First-principles data

formula, symmetry, functional, resistivity times mean free path along worst axis [×10⁻¹⁶ Ω m²]
Co5RhTe12, C2/m, r2SCAN+rVV10, 95.4
Pd2Au2Zn3, C2/m, r²SCAN, 15.0
CaYRhAg, P4mm, r²SCAN, 12.8
Ca2Ag7Al3, P2/m, r²SCAN, 19.2